V6FeSn (Pm-3)
functional: DFT (r2SCAN)
bulk modulus: 164 GPa